Simulation summary

Within DFT (PBEsol), LaInSe2 [Pmn21, No. 31] is found to have a volume of the unit cell of 206.7 Å³ and a number of atoms in the cell of 8.
Within r2SCAN+rVV10, La3IrNSe [P21/m, No. 11] is found to have a volume of the unit cell of 334.3 Å³ and a number of atoms in the cell of 12.
BaPtTe [I41md] was studied in DFT (r2SCAN), where its volume of the unit cell (Z = 4) equals 350.3 Å³.
Ta5NbN6 [Pmm2, No. 25] was studied in rev-vdW-DF2, where its volume of the unit cell (Z = 1) equals 129.1 Å³ and its volume per atom equals 10.76 Å³.
Pb4STe3 [Pm] was studied in DFT (PBEsol), where its volume of the unit cell equals 252.7 Å³ and its number of atoms in the cell equals 8.
LaFe2Ge2 [I4/mmm, No. 139] was studied in DFT (r2SCAN), where its volume of the unit cell (10 atoms) equals 183.2 Å³.
Within DFT (PBEsol), RbIn4I5 [I4/m, No. 87] is found to have a volume of the unit cell of 824.0 Å³ and a number of atoms in the cell of 20.
Within AM05, Na2CdSiS4 [I-42m, No. 121] is found to have a volume of the unit cell of 331.7 Å³ and a number of formula units Z of 2.